| Compound | Space group | System | Functional | Result |
|---|---|---|---|---|
| Heusler GaNbNi2 | #225 | (110) slab | RPBE | RPBE ΔE_ads(*C) 0.89 eV |
| rhombohedral Ni2CoSc4 | #166 | (0001) slab | RPBE | RPBE ΔE_ads(*C) 1.78 eV |
| trigonal CuNi2 | #164 | (0001) slab | RPBE | RPBE ΔE_ads(*C) 2.217 eV; ΔE_CH3* (RPBE) 0.83 eV; E_ads(C) − E_ads(CH3) (RPBE) 1.39 eV |